At the DFT (r2SCAN) level, CuAg6F8 in C2/m shows a total magnetic moment of 1.00 μB/formula unit.